DFT results

We ran r2SCAN meta-GGA on orthorhombic Mg2Zn2In3 (space group Cmmm) and found that its real relative permittivity (n² − k²) at 633 nm is -33 and its imaginary permittivity ε″ at 633 nm is 26.
We ran r2SCAN with HSE06 band edges on a zirconium monovacancy (V(Zr)) in monoclinic Sr2Zr3O8 (space group C2/m) (Wyckoff site 4h, x = 0, y = 0.26, z = 0.5) (remark: further charges may be stable) and found that its charge-state transition level (3+/2+) referenced to the VBM is 0.91 eV, its charge-state transition level (3+/2+) under the CBM is 4.60 eV, its charge-state transition level (2+/+) referenced to the VBM is 1.23 eV, its charge-state transition level (2+/+) under the CBM is 4.27 eV, its charge-state transition level (+/−) referenced to the VBM is 1.52 eV and its charge-state transition level (+/−) under the CBM is 3.98 eV.
When orthorhombic BaAg2In5 (space group Immm) is calculated with r2SCAN meta-GGA, the mean atomic volume is 26.0 Å³/atom.
When tetragonal SrCuAl (space group P4/nmm) is calculated with r2SCAN meta-GGA, the volume-specific absorption cross-section σ_abs/V of a small sphere in H₂O (400–700 nm) is 32 μm²/μm³ and the volume-specific absorption cross-section σ_abs/V of a small sphere in H₂O (700–1350 nm) is 5.8 μm²/μm³.
We ran the bands' velocities (r2SCAN, with PBEsol's spin-orbit correction) on rhombohedral Na2Pt3Ge (space group R-3m) and found that its plasma energy ħω_p calculated with r2SCAN, including any SOC shift is 3.70 eV.
We ran r2SCAN+U on triclinic NiFe2Ti3(PO4)6 (space group P1) and found that its average electron effective mass is 25.00 mₑ.
We ran HSE06 hybrid DFT on GaSbO4 (space group Cmmm) and found that its ion-clamped dielectric constant is 3.90, its index of refraction (n) is 1.97, its double refraction is 0.141, its normal-incidence reflectance below the band gap is 0.107 and its electronic part of the polarisability (αel) is 7.58 Å³ per formula unit.
When TiAl3-type VPd3 (+1% biaxial strain parallel to (001)) is calculated with r2SCAN meta-GGA, the lowest ω_opt(Γ) (< 0 if imaginary) is 141.8 cm-1.
When orthorhombic Cs2MoC2O4S5 (space group Pna21) is calculated with r2SCAN meta-GGA, the hole effective mass along [001] is 6.4 mₑ, the hole effective mass along b is 26 mₑ and the mh* (∥ a) is 46 mₑ.
We ran r2SCAN meta-GGA on hexagonal Y3Mg3ZnGa2 (space group P-62m) and found that its Im ε_inter at ħω = 3 eV is 9.0 and its Im ε_inter at ħω = 5 eV is 6.8.
When the baryte-structured BaSO4(001)–CuPd(110) interface is calculated with r2SCAN+rVV10 with HSE06 band edges, the n-type barrier height is 4.30 eV.
When hexagonal BaSrReN3 (space group P63/mmc) is calculated with r2SCAN shifted to the HSE06 gap, the refractive index perpendicular to the c axis at 589 nm is 2.33 and the refractive index along the c axis at 589 nm is 2.25.
We ran r2SCAN meta-GGA on monoclinic Zn2Si2As3P (space group C2) (temperature: 600 K) and found that its lattice thermal conductivity κL of an individual 100 nm crystallite along the a axis is 3.9 W/(m·K), its single-grain lattice thermal conductivity κl (b axis, 100 nm grain) is 4.4 W/(m·K) and its c-axis κph within one 100 nm crystallite is 4.3 W/(m·K).
We ran optPBE-vdW on MgNi5 (space group Cmmm) and found that its net magnetic moment μ is 0.30 μ_B/atom.
We ran OFR2 on monoclinic Mg2Zn4Se2S3Te (space group Cm) and found that its calculated bandgap is 1.23 eV.
When orthorhombic TbErAg2Se4 (space group Cmm2) is calculated with r2SCAN meta-GGA (remark: 4f levels left out), the energy above the convex hull is 0.0 meV/atom and the ρ is 7.32 g cm⁻³.
When tetragonal IrPd3In4 (space group P4/mmm) is calculated with r2SCAN meta-GGA, the ⟨V_Bader⟩(Ir) is 20.5 Å3, the ⟨V_Bader⟩(Pd) is 18.3 Å3 and the ⟨V_Bader⟩(In) is 15.6 Å3.
When monoclinic Lu2Mo2C3 (space group C2/m) is calculated with r2SCAN meta-GGA (remark: metallic, and in good metals electrons carry most of the heat), the ratio of bulk to shear moduli (K/G) is 1.83, the longitudinal speed of sound is 5.54 km s⁻¹, the transverse acoustic velocity is 3.11 km s⁻¹, the average sound velocity is 3.47 km s⁻¹, the Debye characteristic temperature is 428 K and the minimum lattice contribution to the thermal conductivity is 1.1 W/(m·K).
We ran Stillinger-Weber (force field) on trigonal Zn2Hg2Se3Te (space group P3m1) (remark: without LO-TO splitting) and found that its highest-frequency Γ mode without LO–TO splitting is 311 cm-1.
We ran r2SCAN meta-GGA on orthorhombic Zr8Co2IrCu (space group C222) and found that its magnetisation μ0M is 0.021 T and its spin polarization at the Fermi level is -1 %.
When trigonal Zn(OH)2·H2O (space group P31c) is calculated with r2SCAN meta-GGA, the bulk modulus K is 30 GPa.
When monoclinic Tl3La2TmS6 (space group C2/m) is calculated with r2SCAN+rVV10 (remark: 4f levels left out), the energy above the convex hull is 19 meV/atom, the ρ is 6.30 g cm⁻³ and the ΔEf with SOC is -1.695 eV atom⁻¹.
We ran AMSET without the carriers' screening of phonons (r2SCAN's bands fitted to HSE06's, with spin-orbit coupling) on trigonal Bi4In2Se9 (space group P-3c1) and found that its AMSET-calculated hole mobility μh at 600 K is 15 cm²/(V s), its (S²σ)_max for hole doping (AMSET, T = 600 K) is 3.4 μW/(cm K²), its thermoelectric power from AMSET for 10¹⁹ holes/cm³ at 600 K is 303 μV/K, its p-type zT_max at 600 K for an assumed κ_lat is 0.18, its AMSET hole mobility along the second-best axis at 600 K is 11 cm²/(V s) and its inverse hole lifetime due to polar phonons in the impurity-free crystal at 600 K is 180.2 per ps.
We ran HSE06 hybrid DFT on the complex formed by substitutional germanium and interstitial lithium (Ge(Si)–Li(i)) in Si and found that its total magnetization for charge state q = +1 is 0 Bohr magnetons.
When a GaSb/Ga0.5625In0.4375As heterostructure on InAs0.4375P0.5625(001) is calculated with HSE06+SOC, the CBO (Ga0.5625In0.4375As − GaSb) is -0.884 eV, the VBO (GaSb − Ga0.5625In0.4375As) is 0.631 eV, the calculated energy gap of GaSb is 0.694 eV and the calculated energy gap of Ga0.5625In0.4375As is 0.441 eV.
When monoclinic In2BNAs2 (space group Cm) is calculated with PET-OMat-S (machine-learned potential), the lowest ω_opt(Γ) (< 0 if imaginary) is 56.83 cm-1.
When cubic PbNpF6 (space group Fm-3m) is calculated with r2SCAN meta-GGA, the mean atomic volume is 24.7 Å³/atom.
When trigonal Rb2LiMnH6 (space group P-3m1) is calculated with r2SCAN meta-GGA, the magnetic moment at the Mn site is 1.58 Bohr magnetons.
We ran r2SCAN meta-GGA on orthorhombic ZnGa2ON2 (space group Cmc21) (temperature: 300) and found that its κL along c at room temperature (r2SCAN-BTE) is 50.14 W/(m·K) and its increase in κL from natural abundance to isotopically pure at room temperature in r2SCAN is 4.8 %.
We ran r2SCAN meta-GGA on hexagonal Zr3Pt2AuAl3 (space group P-62m) and found that its CIE 1976 lightness is 79, its CIELAB a* is -1, its CIELAB yellow-blue coordinate b* is -1 and its chroma in the CIE L*a*b* colour space is 2.
We ran r2SCAN meta-GGA on K3Ru2O6 (space group R3) and found that its energy above the convex hull is 0.0 meV/atom, its atomisation energy per atom is 4.40 eV atom⁻¹ and its ρ is 3.94 g cm⁻³.
When a lithium atom occupying a strontium lattice site (Li(Sr)) in orthorhombic Sr2BN2F (space group Pnma) (4c site (0.18, 0.25, 0.52), most favorable growth conditions for this defect) is calculated with r2SCAN with HSE06 band edges (remark: further charges may be stable), the energy of formation for net charge 0 with the electron chemical potential at the VBM is 2.81 eV and the energy of formation for net charge -1 with the electron chemical potential at the VBM is 3.74 eV.